Computed values

| Formula | Symmetry | System | Functional | Remark | Result |
|---|---|---|---|---|---|
| Rb2UHfS6 | R-3m | - | r2SCAN+rVV10 | - | energy above the convex hull 43 meV per atom; crystal binding energy relative to isolated atoms 4.86 eV atom⁻¹; mass per unit volume 4.74 g/cm³; formation energy with SOC -1.594 eV atom⁻¹ |
| PtRhO4 | No. 65 | - | r²SCAN | - | calculated E_gap with SO coupling 0.00 eV |
| indium(I) iodide | No. 63 | - | r2SCAN+rVV10 | - | elastic tensor component C11 30.1 GPa; elastic tensor component C12 11.4 GPa; elastic tensor component C13 18.8 GPa; elastic tensor component C22 36.1 GPa; elastic tensor component C23 8.4 GPa; elastic tensor component C33 27.2 GPa |
| VNi6Zn | P4/mmm | - | r²SCAN | - | magnetic moment on the vanadium atom -0.21 μ_B |
| ZrTi2TaN4 | No. 10 | - | r²SCAN | - | ρλ along the worst axis 6.68 ×10⁻¹⁶ Ω m² |
| La2MgPt3Zn4 | P-4m2 | - | r²SCAN | - | average partial charge on lanthanum by Bader partitioning 1.59 e; average partial charge on magnesium by Bader partitioning 1.52 e; average partial charge on platinum by Bader partitioning -1.52 e; average partial charge on zinc by Bader partitioning -0.04 e |
| Cu2MnI4 | No. 121 | - | r²SCAN | - | formation energy from the elements -0.45 eV atom⁻¹ |
| NbRhSb | No. 216 | - | r²SCAN | - | shear modulus 46 GPa; Young's modulus (Y) 127 GPa |
| Pb2HfO4 | No. 135 | - | MACE-MPA-0 (machine-learned potential) | - | lowest zone-center optical phonon frequency (negative if imaginary) 33.55 cm-1 |
| MnCo4Ga5 | No. 123 | - | r²SCAN | - | n(Ga 4p) per atom summed over filled states 2.4; gallium 4p band centre (filled states only, Fermi level at zero) -4.54 eV |
| YSc2Al3 | No. 123 | - | r²SCAN | - | L* value 82; colour parameter a* -2; b* coordinate in CIELAB colour space 5; CIELAB chroma C* 5 |
| Mn5B3 | No. 140 | - | r²SCAN | - | bulk elastic modulus 194 GPa |
| SrAuZn2Sn | No. 44 | - | r²SCAN | - | cell parameter a 4.370 Å; unit cell dimension b 4.437 Å; unit-cell edge length c 11.53 Å; mass per unit volume 7.935 g/cm³; average nearest-neighbor distance 2.770 Å |
| amorphous Fe67P17Y16 | - | - | r²SCAN | a learned potential made the glass | mass density ρm 6.236 g/cm³; formation energy per atom (E_form) -0.246 eV atom⁻¹ |
| MgYAl | No. 157 | Ge-on-Al substitution (next to 3 Mg and 6 Y), 1 in 9 | HSE | doubtful: it includes the strain energy of another functional's geometry | substitution energy E_sub -0.97 eV |
| RuNi5Cu4 | P4/mmm | - | PET-OMat-S (machine-learned potential) | without LO-TO splitting | highest optical phonon frequency at Γ 278 cm-1 |